crystal	symmetry	method	result
PbCdSe2	R-3m	PBEsol	lowest optical phonon frequency at Γ (imaginary shown as negative) 62.41 cm-1; orientation-averaged linear thermal expansion coefficient α_L(300 K) 18.30 ppm/°C; Grüneisen γ(300 K) 2.132; C_P(T = 300 K) 101.36 J/(mol K); entropy (298.15 K) 190.40 J/(mol K)
CdMgSe2	P3m1	PET-OMAD-S (machine-learned potential)	lowest optical phonon frequency at Γ (imaginary shown as negative) 36.27 cm-1; orientation-averaged linear thermal expansion coefficient α_L(300 K) 3.289 ppm/°C; linear thermal expansivity normal to the c-axis at room temperature 5.280 ppm/°C; c-axis coefficient of thermal expansion (CTE) at room temperature -0.692 ppm/°C; Grüneisen γ(300 K) 0.326; C_P(T = 300 K) 94.48 J/(mol K)